Calculated properties

At the r2SCAN+U level, EuNi2V2O8 in R-3 shows an electric field gradient V_zz at Eu of -3.31 ×10²¹ V/m², a Eu-site field-gradient asymmetry parameter of 0.00, a magnitude of C_Q(Eu) of 72.3 MHz, a highest Eu NQR frequency of 21.7 MHz, an electric field gradient V_zz at Ni of 0.28 ×10²¹ V/m² and a Ni-site field-gradient asymmetry parameter of 0.00.